DFT results

Calculations on InRe$_3$N$_6$ (indium rhenium nitride) (P6$_3$22) with r²SCANh yield a total magnetic moment of 0.00 μB/formula unit.
Calculations on Mn4NiGe (P4/mcc) with GGA-PBE yield a total magnetic moment of 0.00 μB per formula unit.
With SCAN, we obtain for CoNi$_2$Ga intermetallic (P4/mmm) a magnetic moment of 2.13 μB per formula unit.
Calculations on Fe$_2$In$_3$ intermetallic (P$\bar{3}$m1) with r²SCAN (remark: another spin order may be lower) yield a total magnetic moment per formula unit of 4.87 Bohr magnetons.
With r²SCAN+rVV10, we obtain for LiCoF4 (P21/c) a total moment μ$_{tot}$ of 0.00 μB per formula unit.
Calculations on Fe2CoNi (P4/mmm) with rSCAN yield a magnetic moment per formula unit of 8.50 μB.
With GGA-PBEsol, we obtain for TiSe (titanium selenide) (P6$_3$/mmc) a total magnetic moment of 0.00 μB per formula unit.
Calculations on CoBeB (cobalt beryllium boride) (Cmcm) with GGA-PBE yield a magnetic moment per formula unit of 0.23 μB.
Calculations on MoPt$_3$ intermetallic (I4/mmm) with r²SCAN yield a total magnetic moment of 0.50 μB per formula unit.
With r²SCAN, we obtain for Li$_5$Tl$_2$ intermetallic (R$\bar{3}$m) a net magnetic moment of 0.00 μB per formula unit.
With v2-sregTM, we obtain for Ca2IrZnO6 (C2/m) (remark: other calculations of this phase find no net moment) a magnetic moment of 2.97 μB/formula unit.
With r²SCAN+rVV10, we obtain for Fe3CoRh2 (P-3m1) a magnetic moment of 13.56 μB per formula unit.
With r²SCAN, we obtain for SrSc$_{39}$O$_5$N$_{35}$ (P4/m) a total spin moment of 0.00 μB per formula unit.
Calculations on L10 MnPd with GGA-PBEsol (remark: not the ground state) yield a magnetic moment of 4.45 μB per formula unit.
With GGA-PBEsol, we obtain for SrMnF$_6$ (strontium manganese fluoride) (R$\bar{3}$m) (remark: other calculations of this phase find no net moment) a magnetic moment per formula unit of 3.00 μB.
Calculations on GdY(PO$_4$)$_2$ (I$\bar{4}$m2) with r²SCAN (remark: the magnetic order is undecided) yield a net moment per formula unit of 7.00 μB.
With r²SCAN, we obtain for Co$_2$Ni$_4$Zn intermetallic (C2/m) a net moment of 5.8 μB/formula unit.
With PBE+U, we obtain for TlMnO$_2$F$_2$ (C2/c) (remark: another spin order may be lower) a total spin moment of 4.00 μB/formula unit.
With r²SCAN, we obtain for La$_5$Sn$_2$Te$_2$ (lanthanum tin telluride) (Cmce) a net magnetic moment of 0.00 μB/formula unit.
Calculations on Y$_4$Rh$_2$N (yttrium rhodium nitride) (Fd$\bar{3}$m) with r²SCAN yield a total spin moment per formula unit of 0.00 μB.
With r²SCAN, we obtain for Li$_3$NbTe$_4$ (lithium niobium telluride) (P$\bar{4}$3m) a magnetic moment of 0.00 μB per formula unit.
With r²SCAN+rVV10, we obtain for HgCdTe$_2$ (mercury cadmium telluride) (R3m) a net magnetic moment of 0.00 μB per formula unit.
With BEEF-vdW, we obtain for MnSbO$_2$(OH) (Cc) a net magnetic moment of 0.00 μB/formula unit.
Calculations on alpha-CdSO4 with GGA-PBE yield a magnetic moment of 0.00 μB per formula unit.
With r²SCAN, we obtain for ZnScNb$_2$N$_5$ (zinc scandium niobium nitride) (P3m1) a magnetic moment of 0.00 μB/formula unit.
Calculations on RuRb2F6 (#164) with r²SCAN yield a magnetic moment per formula unit of 0.00 μB.
With r²SCAN+rVV10, we obtain for KLa$_3$Pd$_2$Te$_3$ (potassium lanthanum palladium telluride) (P$\bar{3}$m1) a total magnetic moment per formula unit of 0.00 μB.
Calculations on Li$_3$CuCl$_2$ (lithium copper chloride) (P4/nmm) with optB86b-vdW yield a magnetic moment per formula unit of 0.00 μB.
Calculations on LuGaF$_6$ (lutetium gallium fluoride) (P4$_2$/mcm) with r²SCAN yield a total magnetic moment per formula unit of 0.00 Bohr magnetons.
With r²SCAN, we obtain for Ag$_2$Au$_4$Bi intermetallic (Cmcm) a magnetic moment of 0.00 μB/formula unit.
Calculations on MnS (P63/mmc) with WC (remark: not the ground state) yield a magnetic moment per formula unit of 4.15 μB.
With HSE, we obtain for ScAlCO (P6$_3$mc) a net moment of 0.00 μB/formula unit.